With HSE06, we obtain for full-Heusler Pd2SnTi a formation energy of -0.7 eV/atom.
With r²SCAN, we obtain for a (101) slab of strontium palladium silver germanide (SrPdAgGe2) (I-4m2) (terminated by half a plane of Sr, with Pd beneath) a work function of 2.7 eV.